Calculated properties

Compound, Space group, Method, Orbital contribution μL to the moment of the most magnetic atom in r²SCAN [μ_B]
manganese vanadium telluride MnV5Te6, "P-31m, trigonal", r2SCAN with spin-orbit coupling in second variation, 0.021
FeCo5Ga2 intermetallic, "I4/mmm, tetragonal", r2SCAN with spin-orbit coupling in second variation, 0.042